| Crystal | Space group | Case | Method | Remark | Result |
|---|---|---|---|---|---|
| ZnZr2Sn | I4/mmm | - | PBEsol | - | E_f -0.45 eV atom⁻¹ |
| RaMnTeO₆ | P312 | neutral Mn self-interstitial, 27-site supercell, all Δμ = 0 relative to the elemental phases | r2SCAN | - | defect formation enthalpy ΔHf 0.79 eV |
| Ta₄Nb₄MnFe | Cmmm | uniaxial strain ε = +2.4% along [010] | r2SCAN | without LO-TO splitting | maximum zone-center phonon frequency (no LO-TO splitting) 262 1/cm |
| CGa₄Cl₆O | R3m | P = 1 GPa | rMS-RPBEl | - | computed minimum direct band gap 2.962 eV |
| wurtzite aluminium nitride | - | pair made of a Be dopant on an Al site and a C dopant on a N site | HSE06 | - | acceptor ionization energy (0/-) 1.76 eV; (0/-) acceptor level below the conduction band 3.83 eV; (-/2-) double acceptor level above the valence band 2.90 eV; (-/2-) double acceptor level below the conduction band 2.70 eV |
| BaMg5Sb4 | P-3m1 | holes | HSE06 + SOC | - | Seebeck coefficient α for a doping density of 1e+18/cm³ at 600 K 467 μV K⁻¹; Seebeck coefficient α for a doping density of 1e+19/cm³ at 600 K 285 μV K⁻¹; Seebeck coefficient α for a doping density of 1e+20/cm³ at 600 K 135 μV K⁻¹; Seebeck coefficient α for a doping density of 1e+21/cm³ at 600 K 41 μV K⁻¹ |
| Ac2SnAt2 | R-3m | - | HSE06 | - | computed Eg^dir 0.83 eV; computed band-gap energy (incl. SOC) 0.46 eV; computed direct band gap with SOC 0.70 eV |
| LaLu2TaO7 | Cmcm | +1.5% biaxial strain in the (001) plane, other dimensions held | PBEsol | - | median of the energy distribution of optical transitions 8.189 eV; total energy per atom referenced to zero strain 6.271 meV atom⁻¹; avg. in-plane stress (+ = tension) 5.358 GPa |
| CaYNi₂Si₄ | Amm2 | - | r2SCAN | - | E_f -0.74 eV atom⁻¹ |
| Pt9Sn2Ge | P4/mmm | - | r2SCAN | - | ⟨q_Bader⟩(Pt) -0.37 e; ⟨q_Bader⟩(Sn) 1.25 e; ⟨q_Bader⟩(Ge) 0.82 e |
| Co₂AsPO₈ | P1̄ | - | r²SCAN+rVV10 | - | E_f -1.50 eV atom⁻¹ |
| BaYCuSe3 | Cmcm | Y on Ba's site | r²SCAN+rVV10 with HSE06 band edges | further charges may be stable | (+/0) donor level above the valence band 1.74 eV; donor ionization energy (+/0) 0.04 eV |